Computed values

- CuPt-type PdAg: SevenNet-0 (machine-learned potential) unit cell volume (hexagonal axes) 100.9 Å³, number of atoms in the cell 6